Computed values

* HfTi$_4$Bi$_4$ [I4/m, no. 87]: r2SCAN ΔH$_f$ -0.25 eV/atom
* AgAu6Ga [Amm2]: r2SCAN ΔH$_f$ -0.04 eV/atom
* Ni$_3$Ga$_7$ [Im-3m, no. 229]: r2SCAN ΔH$_f$ -0.31 eV/atom
* Ti$_4$BN$_2$ [Cmcm, no. 63]: r2SCAN ΔH$_f$ -1.44 eV/atom
* tetragonal PrRu₂P₂ [I4/mmm]: r2SCAN ΔH$_f$ -1.11 eV/atom
* La$_2$Ru$_2$Zn [Immm, no. 71]: r²SCAN-L ΔH$_f$ -0.30 eV/atom
* monoclinic Rb₂PbCe₂S₆ [C2/m]: r²SCAN+rVV10 ΔH$_f$ -1.67 eV/atom
* CoAuO$_2$ [P6$_3$/mmc, no. 194]: r2SCAN ΔH$_f$ -0.93 eV/atom
* RbKAgAs [Ama2, no. 40]: r²SCAN+rVV10 ΔH$_f$ -0.47 eV/atom
* Sc$_2$CaSnO$_6$ [R3, no. 146]: MACE-MPA-0 (machine-learned potential) ΔH$_f$ -3.01 eV/atom
* rock-salt NiO: r²SCAN+U+rVV10 ΔH$_f$ -1.23 eV/atom [lab value: formation enthalpy = -240.6 kJ/mol (298 K, composition NiO1.005)]
* Mn$_3$Pd$_{12}$Cu [P4/mmm, no. 123]: r2SCAN ΔH$_f$ -0.29 eV/atom
* Ba3Ti3O8 [Cmcm]: r2SCAN ΔH$_f$ -3.26 eV/atom
* CoTiNbO$_6$ [P4$_2$nm, no. 102]: r²SCAN+U ΔH$_f$ -2.55 eV/atom
* Ba$_3$BiAs [P2$_1$/c, no. 14]: r²SCAN+rVV10 ΔH$_f$ -1.24 eV/atom
* YLuLa2O6 [P-3m1]: PBEsol ΔH$_f$ -3.31 eV/atom